Within PET-OMat-S (machine-learned potential), ordered Zn0.75Hg0.25S0.5Se0.5 in Cm, #8 is found to have a unit cell volume (16 atoms) of 375.8 Å³.